First-principles data

Within PW91, rhombohedral CuLaNCl [R3m] is found to have a conventional cell volume (hexagonal axes, Z = 3) of 285.8 Å³.
Within vdW-DF3-opt2, tetragonal Al4C2SSe [I-4] is found to have a conventional cell volume (16 atoms) of 255.5 Å³.
wurtzite ZnS was studied in DFT (LDA), where its conventional cell volume equals 74.19 Å³ and its number of formula units Z equals 2.
Within r2SCAN+D4, InTe [R3m] is found to have a conventional cell volume (hexagonal axes, Z = 6) of 435.3 Å³ and a volume per atom of 36.27 Å³.
Within r2SCAN+rVV10, tetragonal Be9H4O7 [I-4m2] is found to have a conventional cell volume (40 atoms) of 289.6 Å³.
Within DFT (r2SCAN), tetragonal RuNiSc2 [P4/mmm] is found to have a conventional cell volume (Z = 1) of 63.80 Å³.
hexagonal NbTaN2 [P-6m2] was studied in DFT (r2SCAN), where its conventional cell volume equals 86.53 Å³ and its number of atoms in the cell equals 8.
orthorhombic BaH2P2O6·2H2O [C2221] was studied in DFT (r2SCAN), where its conventional cell volume equals 731.0 Å³ and its number of atoms in the cell equals 68.